Calculated properties

## tetragonal KNaAmNbO5 in P4/nmm
HSE06 results
theoretical smallest valence-to-conduction band separation at the same k-point: 3.72 eV

## InAlAs2 in R3m
HSE06 results
theoretical smallest valence-to-conduction band separation at the same k-point: 1.39 eV
theoretical band gap in the presence of spin-orbit coupling: 1.26 eV
theoretical min. direct gap (incl. SOC): 1.26 eV

## tetragonal yttrium plutonium oxide YPuO4 in P4/mmm
HSE06 results
theoretical smallest valence-to-conduction band separation at the same k-point: 1.78 eV

## Hf2CoCuSn2 in P-42c
HSE06 results
theoretical smallest valence-to-conduction band separation at the same k-point: 0.44 eV